crystal & symmetry & case & measured & method & calculated bandgap energy [eV] \\
\hline
BaGeP & P-6m2 & - & - & r²SCAN & 0.00 \\
Sc4InC2Pb & P-6m2 & - & - & r²SCAN & 0.00 \\
BaHBrCl & Pm & - & - & HISS+SOC & 6.82 \\
AgAlTe2 & I-42d & - & band gap = 2.35 eV (chalcopyrite) & GW (G0W0@r2SCAN) & 2.31 \\
Ag4In5 & - & (100)-oriented slab, ~10 Å thick, outermost In replaced by Sn & - & TM & 0.00 \\
Sr2BiIrO6 & R-3 & - & - & r²SCAN & 0.17 \\
half-Heusler TiPtGe & F-43m & +1.2% biaxial strain in the (110) plane & - & B3PW91 & 1.92 \\
Mg2Pd3Ag2 & R-3m & - & - & r²SCAN & 0.00 \\
SnAsSe & Pnna & in the GeAsSe lattice & - & HSE06 & 1.71 \\
Rh3Ni & R-3m & - & - & LDA & 0.00 \\
La2AuZnSiGe & P-6m2 & 1/1 superlattice & - & r2SCAN+D3(BJ) & 0.00 \\
C22H24S2 & P-1 & pressure: 2 GPa & - & HSE06+D3 & 3.30 \\
PdCr2O6 & Pnnm & - & - & HSE06 & 2.14 \\
AgCdGaTe3 (010) surface & Cm & 4.4 Å thin film & - & r²SCAN & 2.11 \\
CaScAgSn & F-43m & - & - & HSE06 & 0.00 \\
EuBrCl & Pnma & - & - & HSE06 & 3.25 \\